Simulation summary

Crystal; Symmetry; System; Method; Result
La₃O₁₄YZr₄; R3̄m; -; DFT (r2SCAN); "conduction-band density-of-states effective mass 0.96 m_0; conduction band effective density of states N_c at 300 K 2.3e+19 cm⁻³; CB1–CB2 separation 0.73 eV; hole effective mass 1.9 m_0; valence band DOS mass 5.3 m_0; VB effective density of states at 300 K 3.1e+20 cm⁻³"
Cu2InGaO4; R-3m; -; DFT (r2SCAN); ΔE_f -1.36 eV per atom
H₉Ni₂Zr₄; P1̄; -; DFT (r2SCAN); calculated VBM–CBM gap 0.00 eV
CaB2TeO6; P21/c; -; DFT (r2SCAN); calculated VBM–CBM gap 4.22 eV
BrCl₅Rb₆; C2/m; -; r²SCAN+rVV10; "Rb 4p PDOS per atom integrated over occupied states 6.0; DOS-weighted average of E − E_VBM over occupied Rb 4p states -8.37 eV; Br 4p PDOS per atom integrated over occupied states 5.8; DOS-weighted average of E − E_VBM over occupied Br 4p states -0.12 eV; Cl 3p PDOS per atom integrated over occupied states 5.8; DOS-weighted average of E − E_VBM over occupied Cl 3p states -0.52 eV"
Cu₂SSiTe₃Zn; Cm; Mn atom occupying a Zn lattice site (Mn_Zn); r²SCAN with HSE06 band edges; number of singly occupied orbitals in the 0 charge state 5
MgRh₂Ti; P4/mmm; -; DFT (r2SCAN); "shear modulus G 81.5 GPa; tensile modulus 209 GPa; Poisson's ratio 0.28; density 7.84 g/cm^3; K 159 GPa; Ranganathan–Ostoja-Starzewski anisotropy index 0.07"
MgSe₂; Pnnm; -; DFT (r2SCAN); average volume per atom 23.2 Å^3/atom